Computed values

r²SCAN run on tetragonal NaLi5As2 (space group P4/nmm) finished: energy of formation = -0.74 eV per atom
r²SCAN run on monoclinic Na3Co2O4 (space group C2/c) finished: energy of formation = -1.43 eV per atom
MACE-MPA-0 (machine-learned potential) run on tetragonal CaNi2Si2 (space group I4/mmm) finished: energy of formation = -0.64 eV per atom
r²SCAN+rVV10 run on RhInGe (space group P4/nmm), no spin finished: energy of formation = -0.35 eV per atom
r²SCAN+rVV10 run on tetragonal Pt2Ge (space group I4/mmm) finished: energy of formation = -0.41 eV per atom
r²SCANh run on LiHCl2 (space group Pmn21) finished: energy of formation = -1.32 eV per atom
r²SCAN run on orthorhombic WOI3 (space group Immm) finished: energy of formation = -0.76 eV per atom
LDA run on trigonal TiAl (space group P-3m1) finished: energy of formation = -0.16 eV per atom [expt.: TiAl (L10 (γ), P4/mmm): formation enthalpy = -75.3 kJ/mol (298 K)]
r²SCAN+U run on monoclinic Cs2RbMnO4 (space group P21/m) finished: energy of formation = -1.79 eV per atom
r²SCAN+U run on trigonal ZrMo2O8 (space group P-3m1) finished: energy of formation = -2.43 eV per atom
r²SCAN+U run on trigonal Sr2NiMnO6 (space group P-3m1) finished: energy of formation = -2.18 eV per atom
r²SCAN+rVV10 run on hexagonal LiU3Sb5 (space group P63/mcm) finished: energy of formation = -0.62 eV per atom
r²SCAN run on orthorhombic Mg2SbN3 (space group Aem2) finished: energy of formation = -0.46 eV per atom
PBE+SOC run on tetragonal Ru2Al3 (space group I4/mmm) (remark: doubtful: it includes the strain energy of another functional's geometry) finished: energy of formation = -0.68 eV per atom
r²SCAN run on tetragonal La2FeReN5 (space group P4/mcc) finished: energy of formation = -0.92 eV per atom
r²SCAN+rVV10 run on orthorhombic Li2NH (space group Pnma) finished: energy of formation = -0.60 eV per atom [expt.: Li2NH (cubic): formation enthalpy = -221 kJ/mol (298 K)]
r²SCAN run on orthorhombic HfZrPdN (space group Cmcm) finished: energy of formation = -1.28 eV per atom
r²SCAN+rVV10 run on Li7NdC2 (space group P4/mmm) finished: energy of formation = 0.04 eV per atom
PBEsol run on hexagonal Mg6PdGa2 (space group P-62m) finished: energy of formation = -0.28 eV per atom
HSE06 run on tetragonal CaCdO2 (space group I41/amd) finished: energy of formation = -2.04 eV per atom
PBE run on GeTa4Te4 (space group Ibam) finished: energy of formation = -0.36 eV per atom
PBE run on cubic double perovskite La2CoMnO6 (space group Fm-3m) finished: energy of formation = -2.41 eV per atom
r²SCAN+U run on orthorhombic LiFeF4 (space group Immm) finished: energy of formation = -2.75 eV per atom
PBEsol run on trigonal BaSrMg4Bi4 (space group P-3m1), superlattice period 1 + 1 (remark: doubtful: it includes the strain energy of another functional's geometry) finished: energy of formation = -0.63 eV per atom